Calculated properties

Mg2V2O7 (P-1), Si on V's site, site 2i at 0.36 0.29 0.86
functional: DFT-HSE06
spectral width of the emission at T = 300 K (e⁻ capture, initial q = 0): 0.76 eV

monoclinic As₂BiSe₃Y₆ (C2/m)
functional: r2SCAN+rVV10
C44: 81.2 GPa
C55: 40.8 GPa
C66: 37.3 GPa
C15: 18.9 GPa
C25: -9.8 GPa
C35: -7.1 GPa

monoclinic BrClH₂O₂SnSr (Cm)
functional: DFT-PBEsol
remark: without LO-TO splitting
top zone-centre optical mode: 3578 cm^-1

orthorhombic BiGaSe₃ (Ama2)
functional: r2SCAN with spin–orbit coupling
remark: The undoped crystal's own electrons and holes change the coefficient by 10 μV/K or more up to 10¹⁸ per cm³ at 900 K, and the second set's often at heavier doping and lower temperature too. Those values hang on the gap, and on giving electrons and holes the same relaxation time. r2SCAN usually makes a gap too narrow. HSE06 gives these bands a gap of 1.48 eV
S_a (undoped, 900 K): -27 μV K⁻¹
intrinsic Seebeck coefficient along the b axis at 600 K: -828 μV K⁻¹
intrinsic Seebeck coefficient along the b axis at 900 K: -540 μV K⁻¹
c-axis Seebeck coefficient α_c (undoped, T = 600 K): -346 μV K⁻¹
c-axis Seebeck coefficient α_c (undoped, T = 900 K): -218 μV K⁻¹

Fm-3m YN(100) on P42/mnm TiO2(100)
functional: r2SCAN+rVV10 with HSE06 band edges
barrier height for holes going from YN to TiO₂: 2.87 eV
barrier height for electrons going from TiO₂ to YN: 0.557 eV

tetragonal FeMnTa₆ (I4/mmm)
functional: DFT-r2SCAN
magnitude of m_s(Mn) with SOC: 0.52 μB
magnitude of m_s(Fe) with SOC: 1.68 μB

olivine-type Mg2SiS4 (Pnma), Mg vacancy, site 4c at 0.23 0.25 0.49, in the growth that favours it most
functional: r2SCAN with HSE06 band edges
remark: further charges may be stable
formation energy for E_F in the middle of the band gap: 0.67 eV

AcRh2Si (Cmcm)
functional: DFT-r2SCAN
DOS(E_F) (with SOC): 0.42 per eV per atom

orthorhombic Li₃O₇W₂ (Cmc2₁), wavelength: 633, thickness: 10
functional: r2SCAN+rVV10
lowest principal plasma energy: 0.62 eV
intermediate principal plasma energy normalized to the largest: 0.86
photon-energy span of the optically clear window above the lowest-lying plasmon mode: 2.06 eV
optical reflectance for 633 nm light: 7 %
Q_LSP (−ε′/ε″) at 633 nm: 0.00
lightness index L*: 36

monoclinic C₁₅H₂₀N₂O (Cc)
functional: DFT-HSE06
calculated direct band gap: 4.36 eV
calculated band gap including spin-orbit coupling: 4.33 eV

antiperovskite AlCTi₃
functional: DFT-HSE06
mean density of states in a window of roughly ±0.4 eV centred on E_F: 0.456 states/eV per atom

CsMnCl3 (R-3m)
functional: r2SCAN+U+rVV10
Δa/a_0 in percent at a ΔV/V_0 of 1%: 0.37
percentage change in lattice constant c for a volume change of 1%: 0.26

rhombohedral C₅Hf₄U (R3̄m), (101̄7) face
functional: DFT-r2SCAN
WF: 3.49 eV

tetragonal BaBiFMg (P4/nmm), p-type conduction
functional: r2SCAN with spin–orbit coupling
remark: The undoped crystal's own electrons and holes change the coefficient by 10 μV/K or more up to 10¹⁸ per cm³ at 900 K, and the second set's often at heavier doping and lower temperature too. Those values hang on the gap, and on giving electrons and holes the same relaxation time. r2SCAN usually makes a gap too narrow. HSE06 gives these bands a gap of 0.90 eV
maximum PF/τ at 600 K with a Seebeck coefficient of at least 100 μV/K in magnitude: 11 ×10¹⁰ W/(m K² s)
maximum PF/τ at 900 K with a Seebeck coefficient of at least 100 μV/K in magnitude: 27 ×10¹⁰ W/(m K² s)

monoclinic Ba₃In₂O₁₆P₄ (P2₁/c)
functional: DFT-r2SCAN
ω_LO,max: 1131 cm^-1

Mo(110) on MgSiN2(010) (β-NaFeO2 structure)
functional: r2SCAN+rVV10
remark: this method failed its lab check
work of separation W_sep: 2.42 J/m^2
effective work of adhesion min(W_sep, 2γ_metal): 2.42 J/m^2
contact angle (CA): 106 degrees

YAs deposited on β-Ga₂O₃(100)
functional: DFT-r2SCAN
interfacial energy σ: -2.76 J/m^2

GaAl3O6 (R-3), Al vacancy, site 6c at 0 0 0.43, in the growth that favours it most
functional: r2SCAN with HSE06 band edges
E_f(q = +2, E_F = E_VBM): 3.55 eV
E_f(q = +1, E_F = E_VBM): 4.59 eV
E_f(q = -2, E_F = E_VBM): 9.30 eV
E_f(q = -3, E_F = E_VBM): 12.56 eV

orthorhombic Ag₃Al₅ (Pmm2)
functional: DFT-PBEsol
lowest zone-centre optic mode frequency (negative when imaginary): 69.58 cm^-1
dimensionless electron–phonon coupling λ_el-ph: 0.389
electronic mean free path at T = 300 K: 12.87 nm

Ti3Mo2Pt (P4/mmm)
functional: DFT-r2SCAN
hyperbolic window width: 0.00 eV
average imaginary part of the interband relative permittivity (800–2500 nm): 58

tetragonal Cl₅Cs₂Zn (P4/mmm)
functional: SevenNet-l3i5 (machine-learned potential)
G_H: 3.93 GPa
Hill Young's modulus E_H: 10.37 GPa
elastic modulus C11: 14.93 GPa
elastic modulus C12: 3.18 GPa
elastic modulus C13: 8.84 GPa
elastic modulus C33: 18.97 GPa

hexagonal Cd₂Li (P6₂22)
functional: r2SCAN, from the optical spectrum
ħω_p (Drude): 6.67 eV

CSi, C-vacancy-assisted migration of C-site O, 4H, charge state +2
functional: RPA+ on r2SCAN's orbitals
remark: this method missed its lab check
(0 0 1) in-plane migration barrier: 4.19 eV

Rb4La3AcTe8 (R-3m)
functional: r2SCAN+rVV10
energy above the convex hull: 2 meV/atom
cohesive energy of the solid: 4.24 eV/atom
mass density: 5.07 g cm⁻³
E_form (SOC): -1.741 eV/atom